Calculated properties

1. Fe₂W (#227): DFT (PBEsol) cell volume V (24 atoms) 283.9 Å³
2. ZnMnPbF₆ (#149): DFT (PBEsol) cell volume V (9 atoms) 133.6 Å³
3. AlPSSe₃ (#1): MACE-MPA-0+D3(BJ) (machine-learned potential) cell volume V 147.0 Å³, number of formula units Z 1, volume per atom 24.50 Å³
4. KSeO₄ (#2): DFT (r2SCAN) cell volume V 204.3 Å³, number of atoms in the cell 12
5. AlGa₃AsSb₃ (#8): DFT (r2SCAN) cell volume V (16 atoms) 437.9 Å³
6. PbMg (#12): DFT (PBEsol) cell volume V (Z = 4) 203.3 Å³
7. K5CuSb2 (R-3m): r2SCAN+rVV10 cell volume V (hexagonal axes) 838.1 Å³, number of atoms in the cell 24
8. V₂TiHfO₈ (#71): MACE-MPA-0 (machine-learned potential) cell volume V (24 atoms) 266.7 Å³, volume per atom 11.11 Å³